SrCoZn [Imma] by r²SCAN → unscreened free-electron (Drude) plasma energy 3.73 eV, minimum unscreened plasma energy over polarizations 2.97 eV, position of the lowest plasmon resonance 11.14 eV, quasi-static Q_LSPR (−ε1/ε2) at 633 nm 0.16, absorptance averaged over the solar spectrum in the opaque limit 41 %, T_lum (film thickness 10 nm) 27 %